Simulation summary

When α-Ti (space group P63/mmc) (+1.6% biaxial strain in the (0001) plane) is calculated with PBEsol (remark: without LO-TO splitting), the highest-frequency Γ mode without LO–TO splitting is 207 cm-1.